DFT results

[HSE] AlO4W (C2/m): lowest zone-center optical phonon frequency (negative if imaginary) = 160.2 cm⁻¹
[r²SCAN] NiB4 (R-3m), +2% biaxial strain in the (0001) plane: lowest zone-center optical phonon frequency (negative if imaginary) = 271.9 cm⁻¹
[GGA-PBEsol] Au4LaSb (F-43m): lowest zone-center optical phonon frequency (negative if imaginary) = 38.18 cm⁻¹
[GGA-PBEsol] titanium monosulphide (P6_3/mmc), under biaxial strain of -2.4% in the (10-10) plane, other dimensions fixed: lowest zone-center optical phonon frequency (negative if imaginary) = 276.8 cm⁻¹
[MACE-MPA-0 (machine-learned potential)] CdSe7Zn6 (R3m): lowest zone-center optical phonon frequency (negative if imaginary) = 24.33 cm⁻¹
[PET-OMat-S+D3(BJ) (machine-learned potential)] germanium ditelluride (Fdd2), -1.5% (001) biaxial strain: lowest zone-center optical phonon frequency (negative if imaginary) = 15.72 cm⁻¹
[PET-MAD-S 1.6 (machine-learned potential)] Al8As3PSb4 (R3m): lowest zone-center optical phonon frequency (negative if imaginary) = 31.17 cm⁻¹, mean κ_lat (T = 300 K) = 22.51 W/mK, lattice thermal conductivity perpendicular to the c axis at 300 K = 27.13 W/mK, lattice thermal conductivity parallel to c (300 K) = 13.27 W/mK, orientation-averaged phonon thermal conductivity at 300 K for isotopically pure material = 22.72 W/mK
[r²SCAN] HfGeSe4 (I41/a), +1.2% uniaxial strain along [100]: lowest zone-center optical phonon frequency (negative if imaginary) = 54.90 cm⁻¹
[PET-MAD-S 1.6 (machine-learned potential)] Cd3Mg2SeTe4 (R3m): lowest zone-center optical phonon frequency (negative if imaginary) = 20.77 cm⁻¹
[GFN1-xTB (tight binding)] Mo3SSe7W (P3m1), external pressure of 6 GPa: lowest zone-center optical phonon frequency (negative if imaginary) = 25.61 cm⁻¹
[MACE-MPA-0 (machine-learned potential)] Au5W (Cmmm): lowest zone-center optical phonon frequency (negative if imaginary) = 59.84 cm⁻¹
[MACE-MPA-0 (machine-learned potential)] hexagonal gadox: lowest zone-center optical phonon frequency (negative if imaginary) = 100.3 cm⁻¹
[r²SCAN] Zr6WPt (I4/mmm), -2.4% uniaxial strain along [110]: lowest zone-center optical phonon frequency (negative if imaginary) = 98.80 cm⁻¹
[SevenNet-0+D3(BJ) (machine-learned potential)] Cd4MgS3Te2 (R3m): lowest zone-center optical phonon frequency (negative if imaginary) = 17.88 cm⁻¹
[HSE] CoNi3 (I4/mmm) (remark: doubtful: it relaxed to a cell whose proportions differ from the given one's by over 8%): lowest zone-center optical phonon frequency (negative if imaginary) = 175.2 cm⁻¹
[HSE] Al3AsGa2P4 (Imm2), external pressure of 4 GPa: lowest zone-center optical phonon frequency (negative if imaginary) = 78.90 cm⁻¹
[GGA-PBEsol] Ag3I4Li (I-42m): lowest zone-center optical phonon frequency (negative if imaginary) = 27.33 cm⁻¹, one-third of the trace of the high-frequency dielectric tensor = 4.791, long-wavelength refractive index n_∞ averaged over polarisation directions = 2.189, double refraction (n_e − n_o) = -0.001
[r²SCAN] AlCu (Pm-3m), +0.8% (001) biaxial strain (remark: doubtful: the k-mesh, or the interpolation on it, may be too coarse): lowest zone-center optical phonon frequency (negative if imaginary) = 264.5 cm⁻¹
[GGA-PBEsol] Cs3F4Tl (R3m), +1% (0001) biaxial strain: lowest zone-center optical phonon frequency (negative if imaginary) = 35.54 cm⁻¹
[GGA-PBEsol] Al3Bi3Cd2Te3Zn (Cm): lowest zone-center optical phonon frequency (negative if imaginary) = 31.36 cm⁻¹
[r²SCAN] As2In4PSb (I-4): lowest zone-center optical phonon frequency (negative if imaginary) = 52.21 cm⁻¹
[HSE06+D3(BJ)] Br6F3Lu2Y (C2/m), uniaxially strained by -0.5% along [001]: lowest zone-center optical phonon frequency (negative if imaginary) = 41.06 cm⁻¹
[r²SCAN] RhRu3Sn8 (P422), +1% (100) biaxial strain: lowest zone-center optical phonon frequency (negative if imaginary) = 31.92 cm⁻¹
[r²SCAN] PbPd5 (C2/m): lowest zone-center optical phonon frequency (negative if imaginary) = 77.65 cm⁻¹
[GGA-PBEsol] Bi6Ca4O13 (Amm2): lowest zone-center optical phonon frequency (negative if imaginary) = 48.28 cm⁻¹, one-third of the trace of the high-frequency dielectric tensor = 5.619, long-wavelength refractive index n_∞ averaged over polarisation directions = 2.370
[r²SCAN] rock-salt CdS (Fm-3m), +3% uniaxial strain along [001]: lowest zone-center optical phonon frequency (negative if imaginary) = 63.74 cm⁻¹
[GGA-PBEsol] GePb4S4Se (R3m): lowest zone-center optical phonon frequency (negative if imaginary) = -26.96 cm⁻¹
[r²SCAN] CdSnZn2Te4 (I-4), -0.75% uniaxial strain along [001]: lowest zone-center optical phonon frequency (negative if imaginary) = 29.32 cm⁻¹
[r²SCAN] RbCu3O2 (P-3m1): lowest zone-center optical phonon frequency (negative if imaginary) = 45.81 cm⁻¹, mean κ_lat (T = 300 K) = 1.066 W/mK, lattice thermal conductivity perpendicular to the c axis at 300 K = 1.412 W/mK, lattice thermal conductivity parallel to c (300 K) = 0.374 W/mK, orientation-averaged phonon thermal conductivity at 300 K for isotopically pure material = 1.076 W/mK
[r²SCAN] chalcopyrite AgGaS2 (I-42d), +1.5% uniaxial strain along [001]: lowest zone-center optical phonon frequency (negative if imaginary) = 35.41 cm⁻¹, one-third of the trace of the high-frequency dielectric tensor = 6.262, long-wavelength refractive index n_∞ averaged over polarisation directions = 2.502 [experiment: unstrained AgGaS2 (chalcopyrite, I-42d): electronic permittivity = 5.7, refractive index = 2.4]
[GGA-PBEsol] AsBa2Cl (P4/mmm): lowest zone-center optical phonon frequency (negative if imaginary) = 33.99 cm⁻¹
[r²SCAN] CoSiZn (P2_1/m): lowest zone-center optical phonon frequency (negative if imaginary) = 114.0 cm⁻¹